crystal & symmetry & system & method & remark & result \\
\hline
Ca3HfSi2O9 & P21/c & - & r²SCAN & - & electron DOS effective mass 0.65 m_0; effective density of states in the conduction band at room temperature 1.3e+19 cm⁻³; energy separation between the two lowest conduction bands 0.36 eV; valence-band hole effective mass 5.5 m_0; hole density-of-states effective mass 6.7 m_0; N$_v$ at room temperature 4.4e+20 cm⁻³ \\
Au$_2$HgO$_4$ & I4$_1$/a & - & r²SCAN & - & distance to the convex hull 0.0 meV per atom; cohesive energy 2.96 eV atom⁻¹; ρ 11.8 g/cm³; SOC-corrected formation energy -0.311 eV atom⁻¹ \\
niobium(110) on a niobium gallium carbide (0001) substrate & - & - & r2SCAN+rVV10 & - & ideal work of separation 5.10 J m⁻²; shortest interatomic distance across the interface 2.86 angstrom; contact potential difference -0.0847 eV \\
Ba4Pd3Zn & Pmm2 & - & r²SCAN & - & compression modulus 27 GPa \\
Sr2Pd2Ag & P4/mbm & (100) surface, 11.1 Å film & DFT-LDA & - & work function 2.67 eV \\
W$_3$CrO$_{12}$ & P1 & - & r2SCAN + spin-orbit coupling & - & intrinsic carrier concentration at 900 K 7.7e+15 cm⁻³ \\
bornhardtite (tricobalt tetraselenide) & - & - & Meep, on r2SCAN+rVV10 with the gap of HSE06 & - & wire-grid polarisation extinction ratio for 365 nm light 28.9 dB; pass-axis transmittance of the wire grid at 365 nm 65 % \\
yttrium/4H-SiC(0001) Schottky contact & - & - & r²SCAN & - & interfacial energy σ 0.64 J m⁻² \\
In$_6$Rh$_5$ & Immm & (001) face, film 6.8 angstroms in thickness & GGA-PBEsol & - & surface energy 1.22 J m⁻² \\
non-crystalline Si$_{13.4}$Hf$_{13}$La$_{11.9}$O$_{43.8}$N$_{17.9}$ & - & - & r2SCAN+rVV10 & a learned potential made the glass & Cahill-Pohl minimum thermal conductivity at room temperature 0.87 W m-1 K-1; κ$_{min}$ (Cahill-Pohl, high-T limit) 0.96 W m-1 K-1; longitudinal sound speed c$_L$ 4.87 km s⁻¹; shear sound velocity 2.50 km s⁻¹ \\
LuHf3Be4Ge4 & P-6m2 & - & r²SCAN & - & r2SCAN electron-phonon resistivity at room temperature in the lowest-resistivity direction 14.91 micro-ohm cm; maximum-to-minimum directional resistivity ratio from the r²SCAN functional 1.23; Ziman resistivity ρ$_e$-ph at T = 77 K (r²SCAN) 2.15 micro-ohm cm; r2SCAN relative temperature coefficient of the electron-phonon resistivity, d(ln ρ)/dT, at room temperature 0.390 % per K; Drude relaxation time at room temperature (r2SCAN) 19.7 fs; r2SCAN plasma frequency 3.95 eV \\
Cu$_3$MoTi$_4$ & P4/mmm & under uniaxial strain of -0.8% in the [100] direction & r²SCAN & - & atomic volume 14.8 A^3/atom \\
TaV2Si6 & C222 & at 5 GPa & r²SCAN & - & largest Ta–ligand distance in the first coordination shell 2.680 angstrom; volume change -2.495 % \\
Bi2NiAlO6 & R3 & - & r2SCAN+U & without LO-TO splitting & highest-frequency Γ mode without LO–TO splitting 644 cm⁻¹ \\
Fe$_5$Ta$_4$Hf & P4/mmm & - & r²SCAN & - & first-neighbor distance r(Ta–Fe) 2.61 angstrom; first-neighbor distance r(Hf–Fe) 2.74 angstrom \\
AuY$_4$CSb & Cmcm & - & r²SCAN & - & density of states at the Fermi level with spin-orbit coupling 0.30 per eV per atom \\